First-principles data

crystal	space group	system	functional	remark	result
ScZn5	F-43m	-	TPSS	-	density of states N(E) averaged over approximately E_F ± 0.2 eV 0.429 states/eV per atom
Cu₂NbZrSi₄	P4mm, No. 99	-	r2SCAN	-	plasma frequency 3.02 eV; Fermi velocity v_F (rms) 5.34 ×10⁵ m/s; bulk resistivity × electron mean free path 30.1 ×10⁻¹⁶ Ω m²; smallest principal plasma frequency 1.59 eV; largest principal plasma frequency 3.52 eV; electrical resistivity times electron mean free path (ρ·λ) for transport along the best axis 22.4 ×10⁻¹⁶ Ω m²
Zn₂ScY₂	P4/mbm, No. 127	-	r2SCAN	-	modulus of rigidity 30.4 GPa; Young's modulus 78.5 GPa; Poisson ratio 0.29; crystallographic density D_x 4.94 g/cm^3; bulk modulus of elasticity 63.4 GPa; universal elastic anisotropy index 0.45
PdAuPt₄Co₂	P4mm, No. 99	-	PBEsol	-	mean atomic volume 14.2 Å3/atom
amorphous Ta₁₆.₅Ge₈Ti₆.₁O₆₉.₄	-	-	r²SCAN+rVV10	a learned potential made the glass	vibrational specific heat (harmonic, T = 500 K) 0.437 J g⁻¹ K⁻¹; vibrational specific heat (harmonic, T = 600 K) 0.454 J g⁻¹ K⁻¹
NiPt₂Fe	P4/mmm, No. 123	under +4.5% shear between [110] and [001]	PBEsol	-	density of states N(E) averaged over approximately E_F ± 0.2 eV 0.876 states/eV per atom; average Fermi velocity 3.285 10⁵ m/s; spin polarization around the Fermi energy -52.76 %; largest single-site spin moment (m_max) 3.165 Bohr magnetons; E_strained − E_unstrained 11.11 meV per atom; shearing stress 5.943 GPa
ordered Ge₀.₅Si₀.₅C	R3m, No. 160	at the lattice parameters of TiSiC₂	HSE06	-	theoretical minimum direct band gap 3.639 eV
Pt₃Ni₃Nb₂	R32, No. 155	-	r2SCAN	-	absolute value of the spin moment μ_S at the Ni site (SOC included) 0.26 Bohr magnetons